Crystal	Space group	Functional	Result
RuY<sub>2</sub>Ge	P2<sub>1</sub>/m	r²SCAN	quadrupole coupling size (Ge) 13.4 MHz; highest NQR line (Ge) 2.07 MHz
Mo<sub>2</sub>VB<sub>2</sub>	P4/mbm	r²SCAN	quadrupole coupling size (Mo) 0.849 MHz; highest NQR line (Mo) 0.234 MHz; field gradient Vzz (B) 0.13 ×10²¹ V/m²; field gradient's asymmetry (B) 0.95; quadrupole coupling size (B) 0.127 MHz; highest NQR line (B) 0.072 MHz